First-principles data

Task: estimate the r2SCAN meta-GGA result for Sn2TiO4(110) (P42/mbc).
Answer: surface formation energy 0.27 J m-2

Q: What does r2SCAN meta-GGA give for Sr2HoRuO6 (P21/c)?
A: The vibrational free energy at 50 K is 56 meV/atom, the vibrational free energy at 100 K is 54 meV/atom, the vibrational free energy at 200 K is 42 meV/atom, the vibrational free energy at 298 K is 22 meV/atom, the vibrational free energy at 600 K is -77 meV/atom and the vibrational free energy at 1000 K is -265 meV/atom.

Task: estimate the DFT (PBEsol) result for VNb2Zr2N5 (P3m1) (on the lattice of Ta2Nb2VN5).
Answer: phonon-limited basal-plane resistivity at 300 K 19.06 μΩ cm, c-axis electron-phonon resistivity at 300 K 109.9 μΩ cm, EPC constant λ 0.285 and electronic MFP λ_e (T = 300 K) 8.798 nm

Task: estimate the WC result for AuNaTe2 (C2/m) (-1% biaxial strain in the (001) plane) (remark: doubtful: it relaxed to a cell whose proportions differ from the given one's by over 8%).
Answer: mean density of states in a window of roughly ±0.2 eV centred on E_F 0.225 states/eV per atom, average Fermi velocity 7.474 10⁵ m/s, E_strain 0.713 meV/atom and mean biaxial stress (tension positive) -0.408 GPa

Q: What does r2SCAN+rVV10 give for thallium(I) carbonate(201) (C2/m) (outermost layer Tl, subsurface O)?
A: The surface formation energy is 0.23 J m-2.

Task: estimate the r2SCAN meta-GGA result for PtAgNa2O4 (P2/m).
Answer: E(VB) − E(VB−1) in the spin channel of the valence-band maximum 0.08 eV

Q: What does r2SCAN meta-GGA give for Zn2Pt3Ti2 (R-3m)?
A: The single-crystal elastic constant C11 is 263 GPa, the single-crystal elastic constant C12 is 140 GPa, the single-crystal elastic constant C13 is 96.0 GPa, the single-crystal elastic constant C33 is 259 GPa, the single-crystal elastic constant C44 is 7.1 GPa and the single-crystal elastic constant C14 is 7.5 GPa.

Task: estimate the r2SCAN meta-GGA result for IrPt5 (C2/m).
Answer: ratio of absorption cross-section to particle volume for a small sphere suspended in water at wavelengths of 400 to 700 nm 9.5 μm²/μm³ and ratio of absorption cross-section to particle volume for a small sphere suspended in water at wavelengths of 700 to 1350 nm 1.7 μm²/μm³

Q: What does HSE06 hybrid DFT give for PtPdAgNa3Se4 (Pmn21)?
A: The theoretical energy band gap is 1.19 eV.

Q: What does derived from HSE06, and from the study of doping limits (r2SCAN, against HSE06's band edges) give for InAlO3 (P63/mmc)?
A: The doping-limit window width is 3.99 eV.

Task: estimate the r2SCAN meta-GGA result for Ti3InN2 (P63/mmc).
Answer: per-atom electron population of the occupied N(2p) states 4.2 and centroid of the occupied N 2p PDOS (E_F = 0) -5.68 eV

Q: What does r2SCAN meta-GGA give for V10Si6B (P-31m)?
A: The reflectance at 450 nm is 50 %, the reflectance at 550 nm is 52 %, the reflectance at 633 nm is 53 % and the reflectance at 650 nm is 53 %.

Task: estimate the r2SCAN with spin–orbit coupling result for zirconium monobromide (R-3m) (remark: The undoped crystal's own electrons and holes change the coefficient by 10 μV/K or more up to 10²⁰ per cm³ at 300 K, up to 10²⁰ at 600 K and up to 10²⁰ at 900 K, and the second set's often at heavier doping and lower temperature too. Those values, of which some even have their sign reversed, hang on the gap, and on giving electrons and holes the same relaxation time. r2SCAN usually makes a gap too narrow. HSE06 gives these bands a gap of 0.13 eV).
Answer: intrinsic electrical conductivity divided by the relaxation time at 300 K 4.3 ×10¹⁸ per Ω m s, intrinsic electrical conductivity divided by the relaxation time at 600 K 9.8 ×10¹⁸ per Ω m s and intrinsic electrical conductivity divided by the relaxation time at 900 K 15 ×10¹⁸ per Ω m s

Task: estimate the r2SCAN meta-GGA result for Al2Au10La (Fmmm).
Answer: absolute value of the nuclear quadrupole coupling constant of aluminum 1.52 MHz and highest Al NQR frequency 0.411 MHz

Q: What does r2SCAN+rVV10 with HSE06 band edges give for monolayer arsenene contacted by 1T-TaSe2 (remark: this method failed a lab check: a barrier's change between two contacts, against spectra)?
A: The Schottky barrier to the conduction band is 1.25 eV and the Schottky barrier to the valence band is 0.852 eV.

Task: estimate the r2SCAN+rVV10 result for Tl2(C2H2O4)(C2O4) (P21/c).
Answer: volume 12.3 A^3/atom

Task: estimate the r2SCAN with spin–orbit coupling result for n-type carriers in Zr3LaF15 (R3m) (remark: The electrons are so heavy that they may hop rather than move in bands, which the calculation assumes).
Answer: maximum PF/τ at 300 K 5.0 ×10¹⁰ W/(m K² s), maximum PF/τ at 600 K 4.2 ×10¹⁰ W/(m K² s) and maximum PF/τ at 900 K 3.8 ×10¹⁰ W/(m K² s)

Q: What does HSE06 hybrid DFT give for C13H14Br2 (P-1)?
A: The theoretical energy band gap is 5.28 eV.

Task: estimate the r2SCAN meta-GGA result for Y8S7 (Fm-3m).
Answer: average QTAIM charge of Y 1.55 e and average QTAIM charge of S -1.78 e

Q: What does r2SCAN+rVV10 give for amorphous indium-arsenic-selenium (17 at.% In, 26 at.% As and 57 at.% Se) (remark: a learned potential made the glass)?
A: The mean Born effective charge (BEC) on arsenic atoms is 1.59 e, the mean Born effective charge (BEC) on indium atoms is 3.18 e and the mean Born effective charge (BEC) on selenium atoms is -1.68 e.

Q: What does r2SCAN with spin–orbit coupling give for holes in ZrCuCsSe3 (Cmcm) (remark: The undoped crystal's own electrons and holes change the coefficient by 10 μV/K or more up to 10¹⁹ per cm³ at 600 K and up to 10¹⁹ at 900 K, and the second set's often at heavier doping and lower temperature too. Those values hang on the gap, and on giving electrons and holes the same relaxation time. r2SCAN usually makes a gap too narrow. HSE06 gives these bands a gap of 0.95 eV)?
A: The absolute Seebeck coefficient S(T = 300 K) at doping level N = 1e+18 cm⁻³ is 463 uV/K, the absolute Seebeck coefficient S(T = 300 K) at doping level N = 1e+19 cm⁻³ is 269 uV/K and the absolute Seebeck coefficient S(T = 300 K) at doping level N = 1e+20 cm⁻³ is 100 uV/K.

Task: estimate the HSE06 hybrid DFT result for TlSrO6I (P312).
Answer: a-axis lattice constant 5.507 Å, unit-cell edge length c 5.238 Å, ρ_calc 6.216 g/cm^3, average nearest-neighbor distance 1.991 Å, minimum distance from I to its nearest neighbors 1.874 Å and maximum distance from I to its first-shell neighbors 1.874 Å

Q: What does r2SCAN meta-GGA give for AuKH (C2/m)?
A: The electron band mass is 0.46 m_0.

Q: What does r2SCAN meta-GGA give for Be2BaN2 (I4/mcm)?
A: The volume is 13.4 A^3/atom.

Q: What does r2SCAN+rVV10 give for SrAlSi (P-6m2)?
A: The surface energy for the energetically favored orientation and termination is 0.86 J m-2 and the electron work function for the energetically most favorable surface orientation and termination is 3.19 eV.

Task: estimate the r2SCAN meta-GGA result for Th2(BO4)(PO4) (P21/c).
Answer: single-crystal elastic constant C11 194 GPa, single-crystal elastic constant C12 113 GPa, single-crystal elastic constant C13 108 GPa, single-crystal elastic constant C22 273 GPa, single-crystal elastic constant C23 139 GPa and single-crystal elastic constant C33 213 GPa

Task: estimate the r2SCAN+rVV10 result for F-43m AlSb (110) on top of I-42d CuAlTe2 (110).
Answer: work of separation per unit area 1.23 J m-2, shortest film–substrate distance 2.51 Å and interface dipole -0.0114 eV

Task: estimate the r2SCAN and r2SCAN+rVV10 result for ordered BaSe1.5S0.5 (P1).
Answer: highest polar LO phonon frequency 358 cm⁻¹

Q: What does r2SCAN+rVV10 shifted to the HSE06 gap give for C14H21N3OS (P-1)?
A: The refractive index n (λ → ∞) is 1.71, the ε_inf is 2.92, the refractive index at 589 nm is 1.74, the optical anisotropy Δn in the long-wavelength limit is 0.133, the birefringence at 589 nm is 0.149 and the Abbe no. is 29.

Q: What does r2SCAN meta-GGA give for Hf3CdRb2O8 (R3m)?
A: The theoretical energy band gap is 3.87 eV.

Q: What does r2SCAN with HSE06 band edges give for a strontium-site vacancy in ZrSr6O8 (Fm-3m) (in the growth that favours it most)?
A: The charge-state +1 formation energy (E_F at the VB maximum) is 2.95 eV, the charge-state -1 formation energy (E_F at the VB maximum) is 4.34 eV and the charge-state -2 formation energy (E_F at the VB maximum) is 5.90 eV.

Q: What does r2SCAN+U give for CoMnP2O8 (P21/m)?
A: The c_v at 298 K is 0.642 J g⁻¹ K⁻¹.